Computed values

At the r2SCAN + spin-orbit coupling level, negative charge carriers (e⁻) in B2 TiBe (remark: The undoped crystal's own electrons and holes change the coefficient by 10 μV/K or more up to 10²¹ per cm³ at 300 K, up to 10²¹ at 600 K and up to 10²¹ at 900 K, and the second set's often at heavier doping and lower temperature too. Those values, of which some even have their sign reversed, hang on the overlap, and on giving electrons and holes the same relaxation time. HSE06 gives these bands no gap) shows a S (300 K, doping 1e+18 cm⁻³) of 24 μV/K, a S (300 K, doping 1e+19 cm⁻³) of 24 μV/K, a S (300 K, doping 1e+20 cm⁻³) of 24 μV/K and a S (300 K, doping 1e+21 cm⁻³) of 20 μV/K.
At the HSE06 + spin-orbit coupling level, negative charge carriers (e⁻) in MgGa2SiAs4 in I-42m shows a S (300 K, doping 1e+18 cm⁻³) of -316 μV/K, a S (300 K, doping 1e+19 cm⁻³) of -158 μV/K and a S (300 K, doping 1e+20 cm⁻³) of -52 μV/K.
According to HSE06 + spin-orbit coupling, holes in Ag2Ga2Se3S in C2 has a S (300 K, doping 1e+18 cm⁻³) of 454 μV/K, a S (300 K, doping 1e+19 cm⁻³) of 264 μV/K, a S (300 K, doping 1e+20 cm⁻³) of 125 μV/K and a S (300 K, doping 1e+21 cm⁻³) of 68 μV/K.
At the r2SCAN + spin-orbit coupling level, negative charge carriers (e⁻) in Sb4Se3 in R-3m (remark: The undoped crystal's own electrons and holes change the coefficient by 10 μV/K or more up to 10²⁰ per cm³ at 300 K, up to 10²⁰ at 600 K and up to 10²⁰ at 900 K, and the second set's often at heavier doping and lower temperature too. Those values, of which some even have their sign reversed, hang on the overlap, and on giving electrons and holes the same relaxation time. r2SCAN can close a real gap. HSE06 gives these bands no gap) shows a S (300 K, doping 1e+18 cm⁻³) of 37 μV/K, a S (300 K, doping 1e+19 cm⁻³) of 39 μV/K, a S (300 K, doping 1e+20 cm⁻³) of 45 μV/K and a S (300 K, doping 1e+21 cm⁻³) of -36 μV/K.
At the r2SCAN + spin-orbit coupling level, negative charge carriers (e⁻) in In5S5Br in Pmn21 shows a S (300 K, doping 1e+18 cm⁻³) of -531 μV/K, a S (300 K, doping 1e+19 cm⁻³) of -334 μV/K, a S (300 K, doping 1e+20 cm⁻³) of -149 μV/K and a S (300 K, doping 1e+21 cm⁻³) of -20 μV/K.
At the r2SCAN + spin-orbit coupling level, electrons in La2Ag2O2SeS in P4mm shows a S (300 K, doping 1e+18 cm⁻³) of -357 μV/K, a S (300 K, doping 1e+19 cm⁻³) of -172 μV/K and a S (300 K, doping 1e+20 cm⁻³) of -52 μV/K.
At the r2SCAN + spin-orbit coupling level, holes in Ba2Pd(AsO4)2 in C2/m (remark: The holes are so heavy that they may hop rather than move in bands, which the calculation assumes) shows a S (300 K, doping 1e+18 cm⁻³) of 760 μV/K, a S (300 K, doping 1e+19 cm⁻³) of 562 μV/K, a S (300 K, doping 1e+20 cm⁻³) of 362 μV/K and a S (300 K, doping 1e+21 cm⁻³) of 156 μV/K.
At the r2SCAN + spin-orbit coupling level, electrons in FeTa2S6 in Cm (remark: The undoped crystal's own electrons and holes change the coefficient by 10 μV/K or more up to 10¹⁸ per cm³ at 900 K, and the second set's often at heavier doping and lower temperature too. Those values hang on the gap, and on giving electrons and holes the same relaxation time. r2SCAN usually makes a gap too narrow) shows a S (300 K, doping 1e+18 cm⁻³) of -721 μV/K, a S (300 K, doping 1e+19 cm⁻³) of -523 μV/K, a S (300 K, doping 1e+20 cm⁻³) of -332 μV/K and a S (300 K, doping 1e+21 cm⁻³) of -163 μV/K.
According to HSE06 + spin-orbit coupling, electrons in NaSi3BO8 in P-1 has a S (300 K, doping 1e+18 cm⁻³) of -406 μV/K, a S (300 K, doping 1e+19 cm⁻³) of -215 μV/K and a S (300 K, doping 1e+20 cm⁻³) of -70 μV/K.
According to HSE06 + spin-orbit coupling, free holes in BaSeO3 in P21/m has a S (300 K, doping 1e+18 cm⁻³) of 651 μV/K, a S (300 K, doping 1e+19 cm⁻³) of 453 μV/K, a S (300 K, doping 1e+20 cm⁻³) of 258 μV/K and a S (300 K, doping 1e+21 cm⁻³) of 89 μV/K.
According to r2SCAN + spin-orbit coupling, holes in MgHg2Cd2Se5 in I-4m2 (remark: The undoped crystal's own electrons and holes change the coefficient by 10 μV/K or more up to 10¹⁸ per cm³ at 600 K and up to 10¹⁹ at 900 K, and the second set's often at heavier doping and lower temperature too. Those values, of which some even have their sign reversed, hang on the gap, and on giving electrons and holes the same relaxation time. r2SCAN usually makes a gap too narrow. HSE06 gives these bands a gap of 0.87 eV) has a S (300 K, doping 1e+18 cm⁻³) of 507 μV/K, a S (300 K, doping 1e+19 cm⁻³) of 316 μV/K, a S (300 K, doping 1e+20 cm⁻³) of 154 μV/K and a S (300 K, doping 1e+21 cm⁻³) of 39 μV/K.
At the HSE06 + spin-orbit coupling level, free holes in lautite (CuAsS) shows a S (300 K, doping 1e+18 cm⁻³) of 404 μV/K, a S (300 K, doping 1e+19 cm⁻³) of 218 μV/K, a S (300 K, doping 1e+20 cm⁻³) of 92 μV/K and a S (300 K, doping 1e+21 cm⁻³) of 43 μV/K.
At the r2SCAN + spin-orbit coupling level, free holes in RuSe2 in Pa-3 (remark: The undoped crystal's own electrons and holes change the coefficient by 10 μV/K or more up to 10¹⁹ per cm³ at 600 K and up to 10²⁰ at 900 K, and the second set's often at heavier doping and lower temperature too. Those values, of which some even have their sign reversed, hang on the gap, and on giving electrons and holes the same relaxation time. r2SCAN usually makes a gap too narrow. HSE06 gives these bands a gap of 1.24 eV) shows a S (300 K, doping 1e+18 cm⁻³) of 750 μV/K, a S (300 K, doping 1e+19 cm⁻³) of 553 μV/K, a S (300 K, doping 1e+20 cm⁻³) of 359 μV/K and a S (300 K, doping 1e+21 cm⁻³) of 193 μV/K.
According to r2SCAN + spin-orbit coupling, negative charge carriers (e⁻) in palmierite (K2Pb(SO4)2) has a S (300 K, doping 1e+18 cm⁻³) of -714 μV/K, a S (300 K, doping 1e+19 cm⁻³) of -516 μV/K, a S (300 K, doping 1e+20 cm⁻³) of -321 μV/K and a S (300 K, doping 1e+21 cm⁻³) of -145 μV/K.
At the r2SCAN + spin-orbit coupling level, negative charge carriers (e⁻) in huntite-type HoAl3(BO3)4 shows a S (300 K, doping 1e+18 cm⁻³) of -702 μV/K, a S (300 K, doping 1e+19 cm⁻³) of -504 μV/K, a S (300 K, doping 1e+20 cm⁻³) of -307 μV/K and a S (300 K, doping 1e+21 cm⁻³) of -123 μV/K.
According to r2SCAN + spin-orbit coupling, negative charge carriers (e⁻) in CaTi(PO4)2 in C2/m has a S (300 K, doping 1e+18 cm⁻³) of -735 μV/K, a S (300 K, doping 1e+19 cm⁻³) of -537 μV/K, a S (300 K, doping 1e+20 cm⁻³) of -340 μV/K and a S (300 K, doping 1e+21 cm⁻³) of -146 μV/K.
According to r2SCAN + spin-orbit coupling, holes in perovskite YGaO3 in Pnma has a S (300 K, doping 1e+18 cm⁻³) of 720 μV/K, a S (300 K, doping 1e+19 cm⁻³) of 523 μV/K, a S (300 K, doping 1e+20 cm⁻³) of 334 μV/K and a S (300 K, doping 1e+21 cm⁻³) of 182 μV/K.
At the r2SCAN + spin-orbit coupling level, negative charge carriers (e⁻) in Al2CO in R-3m shows a S (300 K, doping 1e+18 cm⁻³) of -348 μV/K, a S (300 K, doping 1e+19 cm⁻³) of -164 μV/K and a S (300 K, doping 1e+20 cm⁻³) of -46 μV/K.
At the HSE06 + spin-orbit coupling level, negative charge carriers (e⁻) in Sr4CaF10 in I4/m shows a S (300 K, doping 1e+18 cm⁻³) of -411 μV/K, a S (300 K, doping 1e+19 cm⁻³) of -220 μV/K and a S (300 K, doping 1e+20 cm⁻³) of -72 μV/K.
According to r2SCAN + spin-orbit coupling, holes in rock-salt PbTe in Fm-3m (remark: The undoped crystal's own electrons and holes change the coefficient by 10 μV/K or more up to 10¹⁸ per cm³ at 300 K, up to 10¹⁹ at 600 K and up to 10²⁰ at 900 K, and the second set's often at heavier doping and lower temperature too. Those values hang on the gap, and on giving electrons and holes the same relaxation time. r2SCAN usually makes a gap too narrow. HSE06 gives these bands a gap of 0.19 eV) has a S (300 K, doping 1e+18 cm⁻³) of 241 μV/K, a S (300 K, doping 1e+19 cm⁻³) of 149 μV/K, a S (300 K, doping 1e+20 cm⁻³) of 143 μV/K and a S (300 K, doping 1e+21 cm⁻³) of 51 μV/K.
At the HSE06 + spin-orbit coupling level, holes in HgGeS in P3m1 shows a S (300 K, doping 1e+18 cm⁻³) of 619 μV/K, a S (300 K, doping 1e+19 cm⁻³) of 421 μV/K, a S (300 K, doping 1e+20 cm⁻³) of 226 μV/K and a S (300 K, doping 1e+21 cm⁻³) of 67 μV/K.
At the HSE06 + spin-orbit coupling level, negative charge carriers (e⁻) in Ba2YGaTe5 in Cmc21 shows a S (300 K, doping 1e+18 cm⁻³) of -359 μV/K, a S (300 K, doping 1e+19 cm⁻³) of -180 μV/K and a S (300 K, doping 1e+20 cm⁻³) of -65 μV/K.
According to HSE06 + spin-orbit coupling, holes in CdGaSbSe in R3m has a S (300 K, doping 1e+18 cm⁻³) of 312 μV/K, a S (300 K, doping 1e+19 cm⁻³) of 142 μV/K and a S (300 K, doping 1e+20 cm⁻³) of 58 μV/K.
According to r2SCAN + spin-orbit coupling, negative charge carriers (e⁻) in PdPt3Se8 in R-3m (remark: The undoped crystal's own electrons and holes change the coefficient by 10 μV/K or more up to 10²⁰ per cm³ at 300 K, up to 10²⁰ at 600 K and up to 10²⁰ at 900 K, and the second set's often at heavier doping and lower temperature too. Those values hang on the overlap, and on giving electrons and holes the same relaxation time. r2SCAN can close a real gap. HSE06 gives these bands a gap of 0.06 eV) has a S (300 K, doping 1e+18 cm⁻³) of -23 μV/K, a S (300 K, doping 1e+19 cm⁻³) of -27 μV/K, a S (300 K, doping 1e+20 cm⁻³) of -55 μV/K and a S (300 K, doping 1e+21 cm⁻³) of -26 μV/K.